Computed values

formula & symmetry & functional & result \\
\hline
Zr5Ge2Te & I4/mcm & r²SCAN & unit-cell volume 656.0 Å³; number of atoms in the cell 32; volume per atom 20.50 Å³ \\
YSbSe3 & R3m & r²SCAN & cell volume (hexagonal axes, Z = 3) 428.1 Å³; volume per atom 28.54 Å³ \\
TiZr4SiSb2 & I4/mcm & r²SCAN & cell volume 647.0 Å³; number of atoms in the cell 32 \\
ordered AlP0.5Sb0.5 & R3m & HISS & conventional cell volume (hexagonal axes, 24 atoms) 586.3 Å³ \\